Simulation summary

We ran r2SCAN meta-GGA on Al2Bi2Cs2O7 (space group P-3m1) and found that its hole mass (in the ab plane) is 1.7 m_e.